crystal & space group & theory & upper limit of the phonon spectrum [1/cm] & arithmetic mean of the phonon frequencies [1/cm] & ΘD from the first moment of the phonon DOS [K] & max. phononic bandgap width [1/cm] & zero-point energy [meV per atom] & specific heat at constant volume at 298 K [J g⁻¹ K⁻¹] \\
\hline
orthorhombic perovskite BiInO3 & No. 33 & r2SCAN meta-GGA & 595 & 278 & 534 & 0 & 51.8 & 0.281 \\